Computed values

formula & symmetry & case & method & E$_{ads}$ of CO (HSE06) [eV] \\
\hline
LiCuZnSiS4 & I-4 & (110) surface, slab: large & the study of adsorption in HSE06 (starting from r²SCAN's structures) & -0.59 \\
AlGeTe3 & P-31m & (0001) surface & the study of adsorption in HSE06 (starting from r²SCAN+rVV10's structures) & 0.00 \\